Calculated properties

Br1 Cl1 S2 Sc2 (Pmm2); r²SCAN+rVV10; electron effective mass: 1.90 m_e
BaMg2Sb2 (P-3m1), Sb vacancy, in the growth that favours it most; r²SCAN+rVV10 with HSE06 band edges (remark: further charges may be stable); formation energy with Fermi level in mid gap: 1.44 eV
Mg$_{14}$AlCrO$_{16}$ (magnesium aluminum chromium oxide) (Pmmm); r²SCAN+U; distance to the next valence band of its spin: 1.03 eV
Sr-Mg-Pt-In compound Sr$_{2}$MgPt$_{4}$In$_{3}$ (P$\bar{4}$m2); r2SCAN meta-GGA; width of hyperbolic range: 0.00 eV; mean interband ε2 from 800 to 2500 nm: 39
SrAu2Ge2 (P4/nmm); r2SCAN meta-GGA; states at the Fermi level: 0.35 per eV per atom
Pd-Pt-Zn compound Pd$_{2}$PtZn$_{3}$ (P4/mmm); r2SCAN meta-GGA; unscreened plasma energy of free electrons: 7.20 eV; least unscreened plasma energy over polarisations: 6.40 eV; plasmonic quality −ε1/ε2 at 633 nm: 0.44; sunlight absorbed by an opaque piece: 33 %; daylight through a 10 nm film: 35 %; width of hyperbolic range: 0.00 eV
CuHg$_{2}$AlS$_{4}$ (copper mercury aluminum sulfide) (I$\bar{4}$); r2SCAN meta-GGA; largest shear thickness coupling k2: 5.1 %; largest clamped film e31f: 0.57 C/m²; largest harvesting figure: 2.2 GPa
Y$_{2}$ZrO$_{5}$ (yttrium zirconium oxide) (Pnma), p-type conduction; r²SCAN+SOC; highest power factor over relaxation time (with a coefficient of at least 100 microvolt per K, 300 K): 9.2 ×10¹⁰ W/(m K² s)